formula; symmetry; functional; magnetization M [μB per atom]
ruthenium tetraphosphide; P-1, No. 2; r2SCAN+rVV10; 0.0